DFT results

MgZn2Ga8 (C2/m) by r2SCAN meta-GGA => nearest neighbours (Ga–Ga) 2.66 Å, nearest neighbours (Zn–Zn) 2.72 Å, nearest neighbours (Zn–Ga) 2.76 Å, nearest neighbours (Mg–Ga) 2.88 Å